Simulation summary

compound	symmetry	functional	energy separation between the two highest valence bands [eV]
LaY7O12	C2/c	r²SCAN	0.00
Y2MgHfO6	P2_1/c, No. 14	r²SCAN	0.05
Na2SrThO4	P2/m, No. 10	r²SCAN	0.32
orthorhombic arsenic anhydride	-	r²SCAN	0.00